DFT results

DFT-HSE06 run on double perovskite La2ZnTiO6 finished: magnetic moment = 0.00 μB/formula unit
DFT-r2SCAN run on orthorhombic KCuMn3S4 (potassium copper manganese sulfide) [Cmme] finished: total spin moment = 0.00 μB per formula unit
r²SCAN+U run on orthorhombic Ni5OF8 [Immm] finished: net moment = 0.00 μB/formula unit
DFT-r2SCAN run on La2Rh4FeBi3 [P-4m2] (remark: not the ground state) finished: magnetic moment = 2.78 μB/formula unit
r²SCAN+rVV10 run on CsAg3O2 [P-3m1] finished: net moment per formula unit = 0.00 μB
DFT-r2SCAN run on monoclinic Ba2RhNpS6 (barium rhodium neptunium sulfide) [C2/m] finished: total magnetic moment = 2.0 μB/formula unit
DFT-PBE run on orthorhombic Mn3Co4Ge4 (manganese cobalt germanide) [Immm] (remark: another spin order may be lower) finished: total magnetic moment = 11.62 μB/formula unit
r²SCAN+rVV10 run on orthorhombic Sr-Pt compound Sr4Pt [Cmce] finished: net magnetic moment = 0.00 μB per formula unit
DFT-PBEsol run on monoclinic Fe-Mn-Pt-Pd compound Fe9MnPtPd [Pm] (remark: another spin order may be lower) finished: magnetic moment = 25.14 μB/formula unit
DFT-r2SCAN run on trigonal VSnSe4 (vanadium tin selenide) [P3m1] (remark: another spin order may be lower) finished: total magnetic moment = 1.09 μB per formula unit
DFT-HSE06 run on monoclinic B3O4NH2 [C2] finished: net moment = 0.00 μB/formula unit
rev-vdW-DF2 run on Bi2Te3 [C2/m] finished: magnetic moment per formula unit = 0.00 μB